Calculated properties

With PBEsol, we obtain for Cr<sub>2</sub>In (I4/mmm, tetragonal) a unit cell volume of 84.65 Å³ and a number of atoms in the cell of 6.
With vdW-DF, we obtain for BaMgAu<sub>2</sub>Zn (F222, orthorhombic) a unit cell volume (20 atoms) of 521.0 Å³.
Calculations on RbScOF2 (I4/mmm) with PBE yield a unit cell volume of 612.0 Å³ and a number of formula units Z of 8.
Calculations on Mo<sub>2</sub>Ta<sub>2</sub>S<sub>3</sub>Te<sub>5</sub> (P3m1, trigonal) with vdW-DF2 yield a unit cell volume of 319.0 Å³ and a number of formula units Z of 1.
Calculations on KCuSe (Cmcm, orthorhombic) with PET-OMat-S (machine-learned potential) yield a unit cell volume (12 atoms) of 346.6 Å³.
With HISS, we obtain for TaNbC (Cm, monoclinic) a unit cell volume of 245.8 Å³, a number of atoms in the cell of 18 and a volume per atom of 13.66 Å³.
With SevenNet-l3i5 (machine-learned potential), we obtain for LaAuSeSO<sub>8</sub> (P3m1, trigonal) a unit cell volume of 199.9 Å³, a number of atoms in the cell of 12 and a volume per atom of 16.65 Å³.
With PBE0, we obtain for CsTlSrPbF6 (Cmcm) a unit cell volume (40 atoms) of 926.4 Å³.
Calculations on Cd4SnSeTe4 (P4mm) with LDA (remark: doubtful: the cell's symmetry or starting geometry may have kept it from a lower structure) yield a unit cell volume (10 atoms) of 246.7 Å³ and a volume per atom of 24.67 Å³.
Calculations on TbNi4As2 (P42/mnm) with r2SCAN yield a unit cell volume (Z = 2) of 194.5 Å³.
Calculations on BeCO<sub>3</sub> (P4<sub>1</sub>22, tetragonal) with PBE0 yield a unit cell volume of 203.2 Å³ and a number of atoms in the cell of 20.
With PBE, we obtain for NaPb<sub>2</sub>O<sub>6</sub>I (Fm-3m, cubic) a unit cell volume of 566.6 Å³ and a number of formula units Z of 4.
With r²SCAN+rVV10, we obtain for HfNbONS<sub>2</sub> (P2<sub>1</sub>, monoclinic) a unit cell volume (Z = 4) of 352.6 Å³.
Calculations on V<sub>2</sub>Ag (Fmmm, orthorhombic) with PBEsol yield a unit cell volume (12 atoms) of 170.9 Å³.
Calculations on NaNb6Te6Se2 (P-3) with r²SCAN+rVV10 yield a unit cell volume (15 atoms) of 342.1 Å³.
With r2SCAN, we obtain for rock-salt HfN (Fm-3m) a unit cell volume of 91.83 Å³ and a number of formula units Z of 4.
With MACE-MPA-0+D3(BJ) (machine-learned potential), we obtain for Cs<sub>2</sub>NpCl<sub>6</sub> (Fm-3m, cubic) a unit cell volume (36 atoms) of 1199 Å³.
Calculations on CsAsO<sub>3</sub> (Pbcm, orthorhombic) with r2SCAN yield a unit cell volume (Z = 4) of 385.6 Å³.
Calculations on AlVO<sub>4</sub> (C222<sub>1</sub>, orthorhombic) with r²SCAN+U yield a unit cell volume of 476.9 Å³, a number of atoms in the cell of 24 and a volume per atom of 19.87 Å³.
Calculations on Mg<sub>4</sub>W<sub>2</sub>O<sub>9</sub> (C2/c, monoclinic) with r²SCAN+U yield a unit cell volume (60 atoms) of 642.0 Å³ and a volume per atom of 10.70 Å³.
Calculations on K<sub>4</sub>Nb<sub>3</sub>O<sub>10</sub> (I4/mmm, tetragonal) with r2SCAN yield a unit cell volume of 477.4 Å³ and a number of formula units Z of 2.
Calculations on Au<sub>4</sub>Ni<sub>3</sub> (Cm, monoclinic) with PBEsol yield a unit cell volume (14 atoms) of 199.7 Å³ and a volume per atom of 14.26 Å³.
Calculations on SiC (P6<sub>3</sub>/mmc, hexagonal) with r2SCAN yield a unit cell volume (4 atoms) of 33.23 Å³.
Calculations on La<sub>3</sub>ONSe<sub>2</sub> (C2/m, monoclinic) with HSE06 yield a unit cell volume (Z = 4) of 680.7 Å³.
Calculations on Ti<sub>7</sub>B<sub>10</sub>N<sub>2</sub> (R-3m, rhombohedral) with r2SCAN yield a unit cell volume (hexagonal axes, Z = 3) of 497.0 Å³.
Calculations on Li3Pb (Fm-3m) with r2SCAN yield a unit cell volume of 296.0 Å³ and a number of formula units Z of 4.
Calculations on NaLaHg<sub>2</sub>F<sub>8</sub> (I422, tetragonal) with r2SCAN yield a unit cell volume of 352.3 Å³, a number of formula units Z of 2 and a volume per atom of 14.68 Å³.
Calculations on ZnSi<sub>23</sub> (Pm-3n, cubic) with r2SCAN yield a unit cell volume (48 atoms) of 1061 Å³ and a volume per atom of 22.10 Å³.
With HSE06, we obtain for TlCu<sub>2</sub>NbS<sub>4</sub> (Ama2, orthorhombic) a unit cell volume of 807.4 Å³ and a number of atoms in the cell of 32.
Calculations on HgZn2S3 (Imm2) with vdW-DF3-opt2 yield a unit cell volume (12 atoms) of 257.4 Å³.
Calculations on B2 PtAl (Pm-3m) with MEAM (force field) yield a unit cell volume (Z = 1) of 28.05 Å³.
Calculations on CoPd<sub>2</sub>Se<sub>2</sub> (Ibam, orthorhombic) with r2SCAN yield a unit cell volume (Z = 4) of 320.2 Å³.